Compound; Symmetry; Functional; Result
Al4(P2S6)3; C2; r2SCAN+rVV10 shifted to the HSE06 gap; "static index of refraction (electronic only) 2.46; electronic part of the relative permittivity (ε_el) 6.06; refractive index at 589 nm 2.58; Δn (long-wavelength limit) 0.362; Δn at 589 nm 0.428; Abbe coefficient 17"
K2YBiTe4; P2/m; r2SCAN+rVV10 shifted to the HSE06 gap; "static index of refraction (electronic only) 2.87; electronic part of the relative permittivity (ε_el) 8.23; refractive index at 589 nm 3.45; Δn (long-wavelength limit) 0.304; Δn at 589 nm 0.691; direct optical absorption onset E_onset at 1 μm⁻¹ 2.29 eV"
BaYCuSe3; P21/m; r2SCAN+rVV10 shifted to the HSE06 gap; "static index of refraction (electronic only) 2.50; electronic part of the relative permittivity (ε_el) 6.25; refractive index at 589 nm 2.71; Δn (long-wavelength limit) 0.091; Δn at 589 nm 0.153; direct optical absorption onset E_onset at 1 μm⁻¹ 2.32 eV"
Na8Ti5O14; P-1; r2SCAN shifted to the HSE06 gap; "static index of refraction (electronic only) 1.91; electronic part of the relative permittivity (ε_el) 3.64; refractive index at 589 nm 1.95; Δn (long-wavelength limit) 0.014; Δn at 589 nm 0.015; Abbe coefficient 29"
TlInICl; R3m; r2SCAN+rVV10 shifted to the HSE06 gap; "static index of refraction (electronic only) 2.42; electronic part of the relative permittivity (ε_el) 5.84; refractive index at 589 nm 2.71; Δn (long-wavelength limit) 0.205; Δn at 589 nm 0.414; direct optical absorption onset E_onset at 1 μm⁻¹ 2.22 eV"
LiMn2GeO6; P1; r2SCAN+U shifted to the HSE06 gap; "static index of refraction (electronic only) 2.30; electronic part of the relative permittivity (ε_el) 5.30; refractive index at 589 nm 2.49; Δn (long-wavelength limit) 0.131; Δn at 589 nm 0.217; direct optical absorption onset E_onset at 1 μm⁻¹ 2.27 eV"
BaPdCl6; C2/c; r2SCAN+rVV10 shifted to the HSE06 gap; "static index of refraction (electronic only) 2.19; electronic part of the relative permittivity (ε_el) 4.78; refractive index at 589 nm 2.47; Δn (long-wavelength limit) 0.084; Δn at 589 nm 0.232; direct optical absorption onset E_onset at 1 μm⁻¹ 2.49 eV"
Sc2Zr8O19; P-4m2; r2SCAN shifted to the HSE06 gap; "static index of refraction (electronic only) 2.15; electronic part of the relative permittivity (ε_el) 4.62; refractive index at 589 nm 2.19; Δn (long-wavelength limit) 0.064; Δn at 589 nm 0.069; Abbe coefficient 38"